Calculated properties

At the r2SCAN level, a (010)-oriented Ba₃Pd₃In surface in Cmcm (2 Ba termination above Pd) shows a vacuum work function of 1.99 eV.
At the r2SCAN level, MgIn4Sn4 in I4/mmm shows a V/N of 26.2 Å³/atom.